Calculated properties

Compound & Space group & System & Method & Result \\
\hline
Bi2Cu2Al2S3Cl8 & P63/m & - & r2SCAN+rVV10 & hole mass (in the ab plane) 0.46 m_e \\
Li3BO3 & P21/c & boron-site vacancy (V_{B}) & r2SCAN with HSE06 band edges & zero phonon line (electron capture at charge -1) 3.65 eV \\
BiAlTeO6 & P312 & holes & r2SCAN+SOC & highest power factor over relaxation time (300 K) 9.7 ×10¹⁰ W/(m K² s); highest power factor over relaxation time (600 K) 34 ×10¹⁰ W/(m K² s); highest power factor over relaxation time (900 K) 59 ×10¹⁰ W/(m K² s) \\
Au3NbSe4 & P-43m & - & r2SCAN+rVV10 & electron density of states mass 0.23 m_e; effective density of conduction states at 300 K 2.7e+18 per cm³; distance to the next conduction band 1.13 eV; hole mass 0.58 m_e; hole density of states mass 1.2 m_e; effective density of valence states at 300 K 3.5e+19 per cm³ \\
BaCuAg & I-4m2 & - & r2SCAN & mean Bader basin volume (Ba) 28.8 Å³; mean Bader basin volume (Cu) 23.9 Å³; mean Bader basin volume (Ag) 29.4 Å³ \\
Ba2NiIrO6 & Fm-3m & - & HSE06 & electronic permittivity 5.85; refractive index 2.42; birefringence 0.000; reflectance below the gap 0.172; electronic polarisability 19.3 Å³ per formula unit \\
NbMoSe3Te & Pmn21 & sheet, 1 layer & HSE06+D3(BJ) & computed band gap 0.0 eV \\
Y2Pt2Ag & P4/mbm & - & r2SCAN & field gradient Vzz (Y) 5.94 ×10²¹ V/m²; field gradient's asymmetry (Y) 0.31; field gradient Vzz (Ag) 11.0 ×10²¹ V/m²; field gradient's asymmetry (Ag) 0.00 \\
rock-salt SrSe & Fm-3m & arsenic substituting for selenium (As_{Se}), at the defect's most favorable μ limit & r2SCAN+rVV10 with HSE06 band edges & formation energy with Fermi level at valence band top (charge +3) 0.80 eV; formation energy with Fermi level at valence band top (charge +2) 0.87 eV; formation energy with Fermi level at valence band top (charge +1) 0.53 eV; formation energy with Fermi level at valence band top (charge 0) 0.97 eV; formation energy with Fermi level at valence band top (charge -1) 2.24 eV \\
Sr3FeRhO6 & R-3c & T = 600 K & r2SCAN+U & median free path (heat carriers) 9.1 nm; median speed (heat carriers) 3.2 km/s; median lifetime (heat carriers) 2.7 ps \\
MnFeGa & Pnma & (210)-oriented surface & r2SCAN & work function 4.5 eV \\
KSn2I4Br & Cmcm & - & HSE06 & computed band gap 1.9 eV \\